Q: What does r²SCAN+U give for Gd2W2O7 (I41/a)?
A: The magnetic transition temperature (MFA) is 139 K and the Weiss constant θ is 5.7 K.

Task: estimate the r²SCAN+U+rVV10 result for ZrTiI6 (C2/m).
Answer: magnetic transition temperature (MFA) 203 K, Weiss constant θ -203 K, energy span of the magnon dispersion 52 meV and highest magnon speed 54 km s⁻¹

Q: What does r²SCAN give for La2Co2In (Immm)?
A: The magnetic transition temperature (MFA) is 914 K, the Weiss constant θ is 799 K and the energy span of the magnon dispersion is 1070 meV.

Q: What does r²SCAN give for SrFeCoSi2 (I-4m2)?
A: The magnetic transition temperature (MFA) is 436 K and the Weiss constant θ is -783 K.

Task: estimate the r²SCAN result for Rb2NaCu2Cl6 (C2/m).
Answer: magnetic transition temperature (MFA) 57 K, Weiss constant θ 57 K and energy span of the magnon dispersion 118 meV

Q: What does r²SCAN give for Hf6FeSn2 (P-62m)?
A: The magnetic transition temperature (MFA) is 364 K, the Weiss constant θ is 364 K and the energy span of the magnon dispersion is 342 meV.

Task: estimate the r²SCAN+rVV10 result for Cs2VTe3 (Cmcm).
Answer: magnetic transition temperature (MFA) 250 K, Weiss constant θ 250 K and energy span of the magnon dispersion 288 meV

Task: estimate the r²SCAN result for CsAgAlF6 (Pnma).
Answer: magnetic transition temperature (MFA) 204 K, Weiss constant θ -213 K, energy span of the magnon dispersion 103 meV, highest magnon speed 57 km s⁻¹ and slowest spin-wave velocity v_sw 3.4 km s⁻¹

Q: What does r²SCAN give for La3FeGaS7 (P63)?
A: The magnetic transition temperature (MFA) is 334 K, the Weiss constant θ is -337 K and the energy span of the magnon dispersion is 44 meV.

Q: What does r²SCAN+U+rVV10 give for Cs2MnI2Br4 (I4/mmm)?
A: The magnetic transition temperature (MFA) is 805 K, the Weiss constant θ is 805 K and the energy span of the magnon dispersion is 267 meV.

Q: What does r²SCAN give for Zr4Co3Ge (Pm)?
A: The magnetic transition temperature (MFA) is 252 K.

Q: What does r²SCAN give for Sr4MgTi3O12 (Im-3m)?
A: The magnetic transition temperature (MFA) is 188 K, the Weiss constant θ is 182 K and the energy span of the magnon dispersion is 994 meV.

Task: estimate the r²SCAN result for Ca6Rh5O15 (R32).
Answer: magnetic transition temperature (MFA) 240 K and Weiss constant θ 152 K

Task: estimate the r²SCAN result for Mg14MnVO16 (P4/mmm).
Answer: magnetic transition temperature (MFA) 192 K, Weiss constant θ -167 K, energy span of the magnon dispersion 35 meV and highest magnon speed 14 km s⁻¹

Task: estimate the r²SCAN result for Ta5Mn4Rh (P4/mmm).
Answer: magnetic transition temperature (MFA) 89 K and Weiss constant θ 89 K

Task: estimate the r²SCAN+rVV10 result for KReH2Cl8 (P-1).
Answer: magnetic transition temperature (MFA) 100 K, Weiss constant θ 92 K, energy span of the magnon dispersion 51 meV, highest magnon speed 4.5 km s⁻¹ and slowest spin-wave velocity v_sw 0.37 km s⁻¹

Q: What does r²SCAN give for Hf6MnSe2 (P-62m)?
A: The magnetic transition temperature (MFA) is 617 K, the Weiss constant θ is 617 K and the energy span of the magnon dispersion is 286 meV.

Task: estimate the r²SCAN result for Na6PdCl8 (Fm-3m).
Answer: magnetic transition temperature (MFA) 11 K, Weiss constant θ -32 K, energy span of the magnon dispersion 5.4 meV and highest magnon speed 4.6 km s⁻¹

Task: estimate the r²SCAN result for CaScIrO6 (P-31c).
Answer: magnetic transition temperature (MFA) 182 K, Weiss constant θ 182 K and energy span of the magnon dispersion 68 meV

Task: estimate the r²SCAN result for SrMnZrN3 (P21/m).
Answer: magnetic transition temperature (MFA) 1220 K and Weiss constant θ -1550 K

Q: What does r²SCAN+U+rVV10 give for Pb2Cu10O4(SeO3)4Cl7 (Cm)?
A: The magnetic transition temperature (MFA) is 127 K, the Weiss constant θ is -48 K and the energy span of the magnon dispersion is 63 meV.